Calculated properties

1. Na5Pr4Si4O16F (I-4, No. 82): r²SCAN frequency ω of the strongest infrared-active mode 927 cm-1, integrated intensity of the strongest infrared absorption band 4192 km/mol, total intensity of the IR-active modes 18064 km/mol, highest polar LO phonon frequency 1028 cm-1